Calculated properties

| Compound | Space group | Functional | Result |
|---|---|---|---|
| rhombohedral MnTe | R-3m, rhombohedral | PBEsol | volume of the unit cell (hexagonal axes, 6 atoms) 136.1 Å³ |
| tetragonal BaCuFSb | P4/nmm, tetragonal | r2SCAN+rVV10 | volume of the conventional unit cell (Z = 2) 179.1 Å³ |
| Ca5Sn2As6 | Pbam | r2SCAN+rVV10 | unit-cell volume (Z = 2) 663.0 Å³ |
| orthorhombic I$_4$LiNa$_3$ | Cmmm, orthorhombic | r2SCAN+rVV10 | volume of the conventional unit cell 499.5 Å³; number of atoms in the cell 16; volume per atom 31.22 Å³ |